{"formula": "orthorhombic Ba5B3O9Br", "sg": "C222_1", "case": "site: Ba4", "xc": "r2SCAN+U ΔSCF, scaled to measurement", "first 4f-to-5d absorption energy E_abs of Ce(III) [eV]": 3.45, "photon energy of Ce(III) 5d-4f luminescence [eV]": 2.95}
{"formula": "Tm2TiO5", "sg": "Pnma", "case": "interstitial P", "xc": "the study of a defect in HSE06 (with r2SCAN's lattice and size correction)", "remark": "4f levels left out", "donor ionisation energy EC − ED calculated with HSE06 [eV]": 1.71, "EA − E_VBM of the defect (HSE06) [eV]": 3.55, "HSE06-calculated depth ΔE of the deepest defect level from the closer of Ec and Ev [eV]": 2.54}
{"formula": "RbAg7Br12", "sg": "Im-3", "xc": "r2SCAN+rVV10", "E_f [eV/atom]": -0.5}
{"formula": "hexagonal Ta2MgB6", "sg": "P6/mmm", "xc": "PET-OMat-S (machine-learned potential)", "c44 [GPa]": 206.8, "isotropic Poisson ratio (VRH)": 0.179, "isotropic aggregate VP [km/s]": 7.524, "polycrystalline transverse sound velocity [km/s]": 4.705, "θD from the mean sound velocity [K]": 736.8}
{"formula": "TeO2(110) on Sb2Te3(0001)", "xc": "r2SCAN+rVV10", "interfacial work of separation [J m-2]": 0.191, "minimum interfacial distance [Å]": 3.22, "interfacial dipole [eV]": -0.0205}
{"formula": "SrNb2O6", "sg": "Pbam", "xc": "r²SCAN", "energy above the ground-state hull [meV atom⁻¹]": 22, "E_coh per atom [eV/atom]": 6.63, "ρ_calc [g/cm³]": 5.10, "measured": "SrNb2O6 (P21/c): density = 5.174 g/cm³ (from XRD lattice parameters)"}
{"formula": "hexagonal V2Ba3S7", "sg": "P6_3", "xc": "r2SCAN+rVV10", "me* [m_e]": 5.50}
{"formula": "tetragonal Al3GaZn4Y2", "sg": "P-4m2", "case": "V_Y^{0} center, supercell of 30 atoms", "xc": "r²SCAN", "D(E) averaged from about 0.4 eV below to about 0.4 eV above EF [states/eV per atom]": 0.298}
{"formula": "hexagonal InPtTb", "sg": "P-62m", "xc": "r²SCAN", "intraband plasma frequency Ωp [eV]": 3.8, "root mean square electron velocity on the Fermi surface [×10⁶ m/s]": 0.37, "Fermi-level density of states g(EF) summed over spin [per eV per atom]": 0.92, "Eliashberg coupling constant λ": 0.73, "electron–phonon transport coupling constant λtr": 0.68, "phonon energy at which the cumulative transport electron-phonon coupling reaches half its total [meV]": 11}
{"formula": "cubic AlSc3B", "sg": "Pm-3m", "case": "spin-orbit: if heavy", "xc": "r2SCAN with the coupling to phonons", "Sommerfeld constant from r2SCAN with any spin-orbit coupling correction included [mJ/(mol K²)]": 21.56}
{"formula": "CrB-type CoTh", "xc": "r²SCAN", "(ρλ)_max (worst transport axis) [×10⁻¹⁶ Ω m²]": 18.4}
{"formula": "monoclinic ZnBeTeSe", "sg": "Cc", "xc": "PET-MAD-S 1.6 (machine-learned potential)", "VRH shear modulus G [GPa]": 36.05, "Hill-averaged Young's modulus [GPa]": 89.54, "highest Gamma-point phonon wavenumber of the calculated cell [cm-1]": 485.5, "BeZnTe2–BeZnSe2 mixing energy (I-42d endmembers as reference) [meV atom⁻¹]": 20.44, "isotropic Poisson ratio (VRH)": 0.242, "isotropic aggregate VP [km/s]": 4.516}
{"formula": "Ba3Fe2O6", "sg": "I4/mmm", "xc": "r2SCAN+U", "upper limit of the phonon spectrum [cm-1]": 633, "highest long-wavelength LO phonon frequency ωLO [cm-1]": 627, "phonon band center [cm-1]": 263, "ΘD from the first moment of the phonon DOS [K]": 505, "maximum phonon gap width Δω_max [cm-1]": 57, "ZPE [meV atom⁻¹]": 49.0}
{"formula": "Fe2PaVO8", "sg": "I-4m2", "xc": "r2SCAN+U", "energy above the ground-state hull [meV atom⁻¹]": 305, "ρ_calc [g/cm³]": 6.02, "formation energy with SOC [eV/atom]": -2.249}
{"formula": "monoclinic Al2Mg3SiO8", "sg": "Cm", "case": "under biaxial strain of +1% in the (010) plane", "xc": "GGA-PBEsol", "volume [A^3/atom]": 10}
{"formula": "tetragonal Mg4GeSe5", "sg": "I4/m", "case": "under biaxial strain of +1.5% in the (001) plane", "xc": "r²SCAN", "strain energy [meV atom⁻¹]": 4.147, "mean biaxial stress (tension positive) [GPa]": 2.029}
{"formula": "rhombohedral OsAgCa2O6", "sg": "R3", "xc": "r²SCAN", "absolute value of the spin moment μS at the Os site (SOC included) [μB]": 0.43, "total spin magnetic moment with spin-orbit coupling [μB per formula unit]": 0.92}
{"formula": "monoclinic FeAs4F18", "sg": "P2_1/c", "xc": "r2SCAN+U+rVV10", "total magnetic moment per atom [Bohr magnetons per atom]": 0.2}
{"formula": "orthorhombic GeVO4", "sg": "Cmmm", "xc": "PBEsol+U", "static dielectric constant κ": 43}
{"formula": "tetragonal MgCs2GeS4", "sg": "I-42m", "xc": "PET-MAD-S 1.6 (machine-learned potential)", "c44 [GPa]": 8.77, "isotropic Poisson ratio (VRH)": 0.279, "isotropic aggregate VP [km/s]": 3.545, "polycrystalline transverse sound velocity [km/s]": 1.962, "θD from the mean sound velocity [K]": 211.7}
{"formula": "HfBeSi", "sg": "P63/mmc", "xc": "r²SCAN", "partial DOS of Hf 5d states at EF per eV and Hf atom": 0.24, "partial DOS of Si 3p states at EF per eV and Si atom": 0.039}
{"formula": "tetragonal AgNi2Cr", "sg": "P4/mmm", "xc": "r²SCAN", "volume [A^3/atom]": 12}
{"formula": "triclinic Ag13Sc13S2O24", "sg": "P-1", "case": "widely separated impurity pair", "xc": "HSE", "closest separation of the S atom pair [Å]": 4.795}
{"formula": "Ta5W4Au", "sg": "P4/mmm", "xc": "r²SCAN", "real permittivity ε′ at 633 nm": -3.0, "imaginary part of the relative permittivity at 633 nm": 22}
{"formula": "monoclinic InRb3OS2", "sg": "C2/m", "xc": "r2SCAN+rVV10", "me* [m_e]": 0.37}
{"formula": "Sc5HfGa6", "sg": "Immm", "xc": "r²SCAN", "plasma energy [eV]": 3.57, "√⟨v_F²⟩ [×10⁵ m/s]": 4.56, "ρ·λ [×10⁻¹⁶ Ω m²]": 21.8, "smallest principal plasma frequency [eV]": 3.31, "ħω_p (max) [eV]": 3.92, "ρλ product along the best axis [×10⁻¹⁶ Ω m²]": 18.1}
{"formula": "rhombohedral Nb3TaNa4N8", "sg": "R-3m", "xc": "r2SCAN shifted to the HSE06 gap", "calculated onset energy in excess of the band gap Eg [eV]": 0.20, "E_onset (direct absorption, α = 10/μm) [eV]": 2.37, "589 nm absorption coefficient due to k-conserving transitions [per μm]": 0.85, "ideal solar cell efficiency η (thickness L = 0.5 μm, direct absorption) [%]": 19.5}
{"formula": "tetragonal Sn2InLa", "sg": "P4/mmm", "xc": "r²SCAN", "average Bader volume of La [Å^3]": 23.2, "average Bader volume of In [Å^3]": 26.6, "average Bader volume of Sn [Å^3]": 30.0}
{"formula": "Ba2PtZrO6", "sg": "Fm-3m", "case": "La on Ba's site", "xc": "DD-RSH-CAM", "remark": "further charges may be stable", "transition level ε(+/0) measured from the VBM [eV]": 3.26, "transition level ε(+/0) measured down from the CBM [eV]": 1.03}
{"formula": "trigonal VCuTl2Cl6", "sg": "P-3m1", "xc": "r2SCAN+U+rVV10 shifted to the HSE06 gap", "refractive index n (λ → ∞)": 2.12, "ε_inf": 4.51, "refractive index at 589 nm": 2.05, "long-wavelength Δn": 0.103, "birefringence at 589 nm": 0.641, "E_onset (direct absorption, α = 1/μm) [eV]": 1.76}
{"formula": "monoclinic GaFeLa2O6", "sg": "P2_1/c", "xc": "r2SCAN+U", "modulus of rigidity (G) [GPa]": 86, "Young's modulus [GPa]": 223}
{"formula": "triclinic C9H18N4O6", "sg": "P1", "xc": "HSE", "calculated band gap [eV]": 6.3}